{"compound": "Mg6N7Ti8", "space_group": "P-3m1, No. 164", "method": "r2SCAN, harmonic", "first phonon band gap edge ratio from r2SCAN (upper/lower, 1 when there is no gap)": 1.4, "ZPVE (r²SCAN) [meV/atom]": 61.6, "harmonic vibrational entropy at 298 K from r2SCAN [J/(mol K)]": 399}
{"compound": "CaMo2O4", "space_group": "Cmcm, No. 63", "method": "PBEsol+DMFT", "electronic heat capacity coefficient [mJ/(mol K²)]": 4.816}
{"compound": "GeO4Si", "space_group": "P2/c, No. 13", "method": "PBEsol", "lowest zone-center optical phonon frequency (negative if imaginary) [cm-1]": 206.2, "coefficient of linear expansion at room temperature averaged over the three principal axes [ppm/K]": 4.731, "Grüneisen parameter at room temperature": 1.259, "isobaric heat capacity at room temperature [J/(mol K)]": 94.44, "S(298.15 K) [J/(mol K)]": 64.14}
{"compound": "BaO2Tl2", "space_group": "R-3m, No. 166", "method": "r2SCAN+rVV10, harmonic, at constant volume", "isochoric heat capacity at 298 K from r2SCAN harmonic lattice dynamics [J/(mol K)]": 118.0}
{"compound": "Ge2La3Ni3", "space_group": "Cmcm, No. 63", "method": "r²SCAN", "energy above the convex hull [meV/atom]": 89, "crystal binding energy relative to isolated atoms [eV/atom]": 4.76, "Fermi-level density of states [per eV per atom]": 0.63, "band-structure Sommerfeld coefficient γ_band [mJ/(mol K²)]": 11.84, "mass per unit volume [g/cm³]": 6.91}
{"compound": "AlSbY4", "space_group": "F-43m, No. 216", "method": "r²SCAN", "energy above the convex hull [meV/atom]": 75, "crystal binding energy relative to isolated atoms [eV/atom]": 4.36, "Fermi-level density of states [per eV per atom]": 0.47, "band-structure Sommerfeld coefficient γ_band [mJ/(mol K²)]": 6.60, "mass per unit volume [g/cm³]": 4.91, "formation energy per atom including spin-orbit coupling [eV/atom]": -0.595}
{"compound": "akimotoite (MgO3Si)", "space_group": "R-3, No. 148", "method": "r²SCAN", "heat capacity at 50 K and constant volume [J/(mol K)]": 2.0, "heat capacity at 100 K and constant volume [J/(mol K)]": 15.0, "heat capacity at 200 K and constant volume [J/(mol K)]": 52.0, "heat capacity at 298 K and constant volume [J/(mol K)]": 78.0, "heat capacity at 600 K and constant volume [J/(mol K)]": 109.0, "heat capacity at 1000 K and constant volume [J/(mol K)]": 118.5, "experiment": "heat capacity 78 J/(mol K) (ilmenite, 300 K)"}
{"compound": "half-Heusler IrSbZr", "method": "r²SCAN", "lattice vibrational entropy at 50 K [J/(mol K)]": 8.4, "lattice vibrational entropy at 100 K [J/(mol K)]": 32.7, "lattice vibrational entropy at 200 K [J/(mol K)]": 73.8, "lattice vibrational entropy at 298 K [J/(mol K)]": 101.4, "lattice vibrational entropy at 600 K [J/(mol K)]": 152.1, "lattice vibrational entropy at 1000 K [J/(mol K)]": 189.9}
{"compound": "Ga2SiV5", "space_group": "I4/mcm, No. 140", "method": "r²SCAN", "energy above the convex hull [meV/atom]": 67, "crystal binding energy relative to isolated atoms [eV/atom]": 4.55, "Fermi-level density of states [per eV per atom]": 0.31, "band-structure Sommerfeld coefficient γ_band [mJ/(mol K²)]": 5.92, "mass per unit volume [g/cm³]": 6.35}
{"compound": "teepleite (BClH4Na2O4)", "method": "r²SCAN", "heat capacity at 50 K and constant volume [J/(mol K)]": 31, "heat capacity at 100 K and constant volume [J/(mol K)]": 83, "heat capacity at 200 K and constant volume [J/(mol K)]": 139, "heat capacity at 298 K and constant volume [J/(mol K)]": 174, "heat capacity at 600 K and constant volume [J/(mol K)]": 229, "heat capacity at 1000 K and constant volume [J/(mol K)]": 254}
{"compound": "Co4Fe3V2", "space_group": "C2/m, No. 12", "method": "r²SCAN", "energy above the convex hull [meV/atom]": 120, "crystal binding energy relative to isolated atoms [eV/atom]": 4.77, "Fermi-level density of states [per eV per atom]": 0.76, "band-structure Sommerfeld coefficient γ_band [mJ/(mol K²)]": 16.20, "mass per unit volume [g/cm³]": 7.95}
{"compound": "Ti3W", "space_group": "Cmcm, No. 63", "method": "PBEsol+DMFT", "electronic heat capacity coefficient [mJ/(mol K²)]": 15.176}